Computed values

KAgPtBr6 (space group R3); r²SCAN+rVV10; unit cell volume (hexagonal axes, 27 atoms): 747.1 Å³
Sr₂SnBiO₆ (space group Fm-3m, #225); TPSS; unit cell volume (Z = 4): 606.6 Å³; volume per atom: 15.17 Å³